{"formula": "SnV2O6", "sg": "P-31m, trigonal", "xc": "HSE06", "highest spin magnetic moment among all atomic sites [μ_B]": 0.984}
{"formula": "Mn2CoAl", "sg": "F-43m", "case": "+1% uniaxial strain along [001], other dimensions held", "xc": "r²SCAN", "highest spin magnetic moment among all atomic sites [μ_B]": 3.672, "E(ε) − E(0) [meV atom⁻¹]": 0.698, "uniaxial stress (+ tensile, − compressive) [GPa]": 1.621}
{"formula": "RhCrCoSe4", "sg": "Cm, monoclinic", "case": "collinear up-up-down state", "xc": "AM05", "highest spin magnetic moment among all atomic sites [μ_B]": 2.342, "E − E(FM start) [meV per Cr atom]": 9.158}
{"formula": "CuCl3", "sg": "C2/m", "case": "-2.4% uniaxial strain along [001]", "xc": "HISS", "highest spin magnetic moment among all atomic sites [μ_B]": 0.826}
{"formula": "In4Ti7", "sg": "R-3m, rhombohedral", "case": "[0001] axis strained uniaxially by -0.5%", "xc": "PBEsol", "remark": "doubtful", "highest spin magnetic moment among all atomic sites [μ_B]": 0.000}
{"formula": "Ca2RuAuO6", "sg": "R3", "xc": "r²SCAN", "highest spin magnetic moment among all atomic sites [μ_B]": 1.581}
{"formula": "PdMn", "sg": "P4/mmm, tetragonal", "case": "6 GPa", "xc": "PBEsol+SOC", "remark": "not the ground state", "highest spin magnetic moment among all atomic sites [μ_B]": 3.776, "magnitude of the largest atomic orbital magnetic moment [μ_B]": 0.028, "lab value": "PdMn (CuAuI type, P4/mmm) at ambient pressure: ordered moment 4.4 μB (for Mn, 298 K, neutron diffraction)"}
{"formula": "VMgI4", "sg": "R-3m, rhombohedral", "case": "+3.6% [11-20] uniaxial strain, lateral dimensions fixed", "xc": "optB88-vdW+U", "highest spin magnetic moment among all atomic sites [μ_B]": 2.739}